| compound | symmetry | method | result |
|---|---|---|---|
| sodalite-type Ca$_4$Al$_6$O$_{13}$ | - | r2SCAN | volume of the conventional unit cell 680.3 Å³; number of atoms in the cell 46 |
| K4Cd4As2BiSb | I4mm | HSE06 | volume of the conventional unit cell (24 atoms) 733.4 Å³ |